Simulation summary

crystal & symmetry & method & result \\
\hline
Y2ZrRu & Imm2, no. 44 & r²SCAN & states at the Fermi level per eV per atom of its element (Y 4d) 0.80; states at the Fermi level per eV per atom of its element (Zr 4d) 0.93; states at the Fermi level per eV per atom of its element (Ru 4d) 0.31 \\
MgPt7Sb2 & I4/mmm, no. 139 & r²SCAN & states at the Fermi level per eV per atom of its element (Pt 5d) 0.38; states at the Fermi level per eV per atom of its element (Sb 5s) 0.050; states at the Fermi level per eV per atom of its element (Sb 5p) 0.35 \\
La2CoRuGe2 & P-4m2, no. 115 & r²SCAN & states at the Fermi level per eV per atom of its element (La 5d) 0.65; states at the Fermi level per eV per atom of its element (La 4f) 0.058; states at the Fermi level per eV per atom of its element (Co 3d) 0.28; states at the Fermi level per eV per atom of its element (Ru 4d) 0.44; states at the Fermi level per eV per atom of its element (Ge 4s) 0.007; states at the Fermi level per eV per atom of its element (Ge 4p) 0.24 \\
Hf2Nb2C3 & C2/m, no. 12 & r²SCAN & states at the Fermi level per eV per atom of its element (Hf 5d) 0.25; states at the Fermi level per eV per atom of its element (Nb 4d) 0.63; states at the Fermi level per eV per atom of its element (C 2p) 0.085 \\
Mg3Ni2CuIn3 & P-62m, no. 189 & r²SCAN & states at the Fermi level per eV per atom of its element (Ni 3d) 0.34; states at the Fermi level per eV per atom of its element (Cu 3d) 0.036; states at the Fermi level per eV per atom of its element (In 5s) 0.046; states at the Fermi level per eV per atom of its element (In 5p) 0.34 \\
LuRuH4 & Ama2, no. 40 & r²SCAN & states at the Fermi level per eV per atom of its element (Lu 5d) 0.22; states at the Fermi level per eV per atom of its element (Lu 4f) 0.001; states at the Fermi level per eV per atom of its element (Ru 4d) 0.27; states at the Fermi level per eV per atom of its element (H 1s) 0.017 \\
Mg2Co12As7 & P-6, no. 174 & r²SCAN & states at the Fermi level per eV per atom of its element (Co 3d) 0.31; states at the Fermi level per eV per atom of its element (As 4s) 0.017; states at the Fermi level per eV per atom of its element (As 4p) 0.11 \\
Cs3K2UO6 & C2/m, no. 12 & r²SCAN & states at the Fermi level per eV per atom of its element (U 6d) 0.002; states at the Fermi level per eV per atom of its element (U 5f) 0.26; states at the Fermi level per eV per atom of its element (O 2p) 0.48 \\
Sr3CaMn2FeO10 & I4mm & r2SCAN+U & states at the Fermi level per eV per atom of its element (Sr 4d) 0.003; states at the Fermi level per eV per atom of its element (Ca 3d) 0.007; states at the Fermi level per eV per atom of its element (Mn 3d) 0.12; states at the Fermi level per eV per atom of its element (Fe 3d) 0.31; states at the Fermi level per eV per atom of its element (O 2p) 0.14 \\
CaMg3 & P6_3/mmc, no. 194 & r²SCAN & states at the Fermi level per eV per atom of its element (Ca 3d) 0.80 \\
ordered Ta2.5Nb0.5Mo2 & P4/mmm, no. 123 & r²SCAN & states at the Fermi level per eV per atom of its element (Ta 5d) 0.59; states at the Fermi level per eV per atom of its element (Nb 4d) 1.09; states at the Fermi level per eV per atom of its element (Mo 4d) 0.76 \\
Zr4Ga2Al9Si & Pmmm, no. 47 & r²SCAN & states at the Fermi level per eV per atom of its element (Zr 4d) 0.57; states at the Fermi level per eV per atom of its element (Ga 4s) 0.031; states at the Fermi level per eV per atom of its element (Ga 4p) 0.14; states at the Fermi level per eV per atom of its element (Al 3p) 0.11; states at the Fermi level per eV per atom of its element (Si 3p) 0.23 \\